DFT results

[r2SCAN+rVV10] tetragonal Ga₂TeS₄ (space group #87): phonon free energy Fph(50 K) = 38 meV per atom, phonon free energy Fph(100 K) = 35 meV per atom, phonon free energy Fph(200 K) = 18 meV per atom, phonon free energy Fph(298 K) = -9 meV per atom, phonon free energy Fph(600 K) = -132 meV per atom, phonon free energy Fph(1000 K) = -355 meV per atom
[r2SCAN+rVV10] orthorhombic BiSbSe₃ (space group #62): phonon free energy Fph(50 K) = 18 meV per atom, phonon free energy Fph(100 K) = 11 meV per atom, phonon free energy Fph(200 K) = -19 meV per atom, phonon free energy Fph(298 K) = -60 meV per atom, phonon free energy Fph(600 K) = -230 meV per atom, phonon free energy Fph(1000 K) = -517 meV per atom
[r2SCAN] AgSnF6 (space group P-1): phonon free energy Fph(50 K) = 48 meV per atom, phonon free energy Fph(100 K) = 45 meV per atom, phonon free energy Fph(200 K) = 30 meV per atom, phonon free energy Fph(298 K) = 5 meV per atom, phonon free energy Fph(600 K) = -109 meV per atom, phonon free energy Fph(1000 K) = -317 meV per atom
[r2SCAN] orthorhombic HoScS₃ (space group #62): phonon free energy Fph(50 K) = 38 meV per atom, phonon free energy Fph(100 K) = 34 meV per atom, phonon free energy Fph(200 K) = 18 meV per atom, phonon free energy Fph(298 K) = -8 meV per atom, phonon free energy Fph(600 K) = -131 meV per atom, phonon free energy Fph(1000 K) = -352 meV per atom
[r2SCAN] sulvanite-type Cu₃VSe₄: phonon free energy Fph(50 K) = 32 meV per atom, phonon free energy Fph(100 K) = 28 meV per atom, phonon free energy Fph(200 K) = 8 meV per atom, phonon free energy Fph(298 K) = -22 meV per atom, phonon free energy Fph(600 K) = -157 meV per atom, phonon free energy Fph(1000 K) = -395 meV per atom
[r2SCAN] chalcopyrite MgSiN₂: phonon free energy Fph(50 K) = 99 meV per atom, phonon free energy Fph(100 K) = 98 meV per atom, phonon free energy Fph(200 K) = 95 meV per atom, phonon free energy Fph(298 K) = 86 meV per atom, phonon free energy Fph(600 K) = 31 meV per atom, phonon free energy Fph(1000 K) = -94 meV per atom
[r2SCAN] orthorhombic CaNb₂O₄ (space group #57): phonon free energy Fph(50 K) = 71 meV per atom, phonon free energy Fph(100 K) = 70 meV per atom, phonon free energy Fph(200 K) = 64 meV per atom, phonon free energy Fph(298 K) = 52 meV per atom, phonon free energy Fph(600 K) = -22 meV per atom, phonon free energy Fph(1000 K) = -176 meV per atom
[r2SCAN+U] perovskite RbMnF₃ (space group #221): phonon free energy Fph(50 K) = 36 meV per atom, phonon free energy Fph(100 K) = 33 meV per atom, phonon free energy Fph(200 K) = 15 meV per atom, phonon free energy Fph(298 K) = -12 meV per atom, phonon free energy Fph(600 K) = -139 meV per atom, phonon free energy Fph(1000 K) = -366 meV per atom